Br6MgSbTl (space group P-31m) by PBEsol (remark: doubtful: it relaxed to a cell whose proportions differ from the given one's by over 8%) => unit-cell volume (18 atoms) 622.2 Å³, volume per atom 34.57 Å³
TaNbSe2Cl2 (space group Pmn21) by r2SCAN => unit-cell volume 263.6 Å³, number of formula units Z 2
LaIrPoO6 (space group P312) by PET-MAD-S 1.6 (machine-learned potential) => volume of the unit cell (Z = 1) 133.4 Å³
HfBr4 (space group P2/c) by HSE06+D3 => volume of the conventional unit cell 344.1 Å³, number of formula units Z 2, volume per atom 34.41 Å³
GeO5W (space group I4mm) by SevenNet-l3i5 (machine-learned potential) => unit-cell volume 234.1 Å³, number of atoms in the cell 14
Ba3Hf6MgO21Ta2 (space group P63/mcm) by r2SCAN => cell volume 935.2 Å³, number of atoms in the cell 66
Ag3Mn (space group Pmm2) by PBEsol => volume of the unit cell 64.61 Å³, number of formula units Z 1, volume per atom 16.15 Å³
AlAs2B (space group R3m) by PBEsol => volume of the unit cell (hexagonal axes) 432.5 Å³, number of atoms in the cell 24
MnNi2Zn (space group Pmmm) by PET-OMat-S (machine-learned potential) => unit cell volume 48.25 Å³, number of atoms in the cell 4, volume per atom 12.06 Å³
Co6Ni16Si7 (space group I4/mmm) by r2SCAN => unit cell volume (58 atoms) 649.6 Å³
Ag5Ta4O12 (space group F-43m) by r2SCAN => volume of the conventional unit cell (84 atoms) 1141 Å³
Co9NbTaTi (space group P4mm) by PBE => unit-cell volume 141.4 Å³, number of formula units Z 1
cadmium silicon phosphide (space group I-42d) by HSE06 => conventional cell volume (16 atoms) 339.3 Å³
AsBIn3Sb3 (space group R3m) by r2SCAN => unit cell volume (hexagonal axes) 701.9 Å³, number of atoms in the cell 24
tetragonal SrC2 (space group I4/mmm) by r2SCAN => volume of the unit cell (6 atoms) 114.5 Å³
Nb2Co8Ni13B6 (space group Fm-3m) by PBEsol => volume of the unit cell (116 atoms) 1117 Å³